Calculations on (NO2)SbF6 in Cmmm with optB86b-vdW yield a unit-cell volume (20 atoms) of 275.2 Å³.